Computed values

PrLa₂K₃S₆ in C2/m; r²SCAN+rVV10 (remark: 4f levels left out); E_hull: 0.0 meV atom⁻¹; D_calc: 3.55 g/cm³
UK₃Br₆ in P2₁/c; r²SCAN+U; E_hull: 21 meV atom⁻¹; D_calc: 3.69 g/cm³
C14H28Li4O20 in P-1; r²SCAN+rVV10; E_hull: 72 meV atom⁻¹; E_coh: 4.57 eV atom⁻¹; D_calc: 1.58 g/cm³
orthorhombic perovskite CaKF₃; DFT-r2SCAN; E_hull: 1 meV atom⁻¹; E_coh: 4.83 eV atom⁻¹; D_calc: 2.73 g/cm³ [observed: CaKF3 (Pnma): density 2.67 g/cm³ (single crystal, laser host, lightly Yb-doped)]